{"compound": "antiperovskite Cr₃PtN", "method": "PBEsol+DMFT", "remark": "not the ground state", "electronic specific-heat coefficient γ [mJ/(mol K²)]": 35.890}
{"compound": "NiAu5Ag2", "space_group": "I4/mmm", "method": "PBEsol+DMFT", "electronic specific-heat coefficient γ [mJ/(mol K²)]": 11.768}
{"compound": "Ti₂Ag₃(100) surface", "space_group": "P4/nmm, No. 129", "system": "5.0 Å thick layer", "method": "PBEsol+DMFT", "electronic specific-heat coefficient γ [mJ/(mol K²)]": 29.785}
{"compound": "PdPt₅", "space_group": "C2/m, No. 12", "system": "at p = 5 GPa", "method": "PBEsol+DMFT", "electronic specific-heat coefficient γ [mJ/(mol K²)]": 25.380}
{"compound": "TaRh₃(0001) surface", "space_group": "P6₃/mmc, No. 194", "system": "6.6 Å thick layer", "method": "PBEsol+DMFT", "electronic specific-heat coefficient γ [mJ/(mol K²)]": 10.400}
{"compound": "VCo5Cu2", "space_group": "I4/mmm", "method": "PBEsol+DMFT", "electronic specific-heat coefficient γ [mJ/(mol K²)]": 53.888}
{"compound": "FeTe3", "space_group": "P21/m", "system": "on the lattice of TiTe3", "method": "PBEsol+DMFT", "electronic specific-heat coefficient γ [mJ/(mol K²)]": 12.092}
{"compound": "MoVPt₂Te₈", "space_group": "P2, No. 3", "method": "PBEsol+DMFT", "electronic specific-heat coefficient γ [mJ/(mol K²)]": 17.51}
{"compound": "HgMoNiIr", "space_group": "I4/mmm, No. 139", "method": "PBEsol+DMFT", "electronic specific-heat coefficient γ [mJ/(mol K²)]": 5.780}
{"compound": "TiPtSi", "space_group": "P6₃mc, No. 186", "method": "PBEsol+DMFT", "electronic specific-heat coefficient γ [mJ/(mol K²)]": 3.078}
{"compound": "LaCuO₃", "space_group": "Pm3̄m, No. 221", "system": "at p = 16 GPa", "method": "PBEsol+DMFT", "electronic specific-heat coefficient γ [mJ/(mol K²)]": 3.135}
{"compound": "NiIr₂Si₂", "space_group": "P3̄m1, No. 164", "method": "PBEsol+DMFT", "electronic specific-heat coefficient γ [mJ/(mol K²)]": 8.320}
{"compound": "Pd₈Al", "space_group": "I4/mmm, No. 139", "method": "PBEsol+DMFT", "electronic specific-heat coefficient γ [mJ/(mol K²)]": 23.769}
{"compound": "Sc₃HfCo₄", "space_group": "Pmmm, No. 47", "system": "(001) in-plane biaxial strain of +0.75%", "method": "PBEsol+DMFT", "electronic specific-heat coefficient γ [mJ/(mol K²)]": 23.312}
{"compound": "TiAgCoCu", "space_group": "Pmmm, No. 47", "method": "PBEsol+DMFT", "electronic specific-heat coefficient γ [mJ/(mol K²)]": 10.544}
{"compound": "NbRhNi₄", "space_group": "F4̄3m, No. 216", "method": "PBEsol+DMFT", "electronic specific-heat coefficient γ [mJ/(mol K²)]": 24.948}
{"compound": "TiS", "space_group": "P63/mmc", "system": "-3.6% uniaxial strain along [1-100]", "method": "PBEsol+DMFT", "electronic specific-heat coefficient γ [mJ/(mol K²)]": 2.638}
{"compound": "Ru2B3", "space_group": "P63/mmc", "method": "PBEsol+DMFT", "electronic specific-heat coefficient γ [mJ/(mol K²)]": 2.530}
{"compound": "Sc3RuGa3Ge2", "space_group": "P-62m", "method": "PBEsol+DMFT", "electronic specific-heat coefficient γ [mJ/(mol K²)]": 6.102}
{"compound": "VW", "space_group": "Cmmm", "method": "PBEsol+DMFT", "electronic specific-heat coefficient γ [mJ/(mol K²)]": 5.122}
{"compound": "Ta4CrFe3", "space_group": "P4/mmm", "method": "PBEsol+DMFT", "electronic specific-heat coefficient γ [mJ/(mol K²)]": 40.200}
{"compound": "Y2CoNi4Sn3", "space_group": "P-4m2", "method": "PBEsol+DMFT", "electronic specific-heat coefficient γ [mJ/(mol K²)]": 66.42}
{"compound": "TaNbS", "space_group": "P4mm", "system": "1 + 1 superlattice", "method": "PBEsol+DMFT", "electronic specific-heat coefficient γ [mJ/(mol K²)]": 4.926}
{"compound": "MgTaNi₂", "space_group": "P4/mmm, No. 123", "system": "in the MgTaRh₂ lattice", "method": "PBEsol+DMFT", "electronic specific-heat coefficient γ [mJ/(mol K²)]": 5.148}
{"compound": "CrPt₅", "space_group": "P4/mmm, No. 123", "method": "PBEsol+DMFT", "electronic specific-heat coefficient γ [mJ/(mol K²)]": 25.758}
{"compound": "NbAu", "space_group": "P4/mmm, No. 123", "system": "(001) in-plane biaxial strain of +1%", "method": "PBEsol+DMFT", "electronic specific-heat coefficient γ [mJ/(mol K²)]": 4.664}
{"compound": "TaTiW2Co8", "space_group": "P3m1", "method": "PBEsol+DMFT", "electronic specific-heat coefficient γ [mJ/(mol K²)]": 48.78}
{"compound": "CaNi4Sb2", "space_group": "P42/mnm", "method": "PBEsol+DMFT", "electronic specific-heat coefficient γ [mJ/(mol K²)]": 22.617}
{"compound": "Ti₂CoPd(110) surface", "space_group": "P4/mmm, No. 123", "system": "5.9 Å thick layer", "method": "PBEsol+DMFT", "electronic specific-heat coefficient γ [mJ/(mol K²)]": 13.512}
{"compound": "Ba4CuAgAu2O8", "space_group": "I4/mmm", "method": "PBEsol+DMFT", "electronic specific-heat coefficient γ [mJ/(mol K²)]": 36.53}
{"compound": "RuI₃", "space_group": "P6₃/mcm, No. 193", "system": "strained +4.5% in shear between [0001] and [11̄00]", "method": "PBEsol+DMFT", "electronic specific-heat coefficient γ [mJ/(mol K²)]": 14.768}
{"compound": "IrCo2Al3", "space_group": "P4/mmm", "method": "PBEsol+DMFT", "electronic specific-heat coefficient γ [mJ/(mol K²)]": 10.656}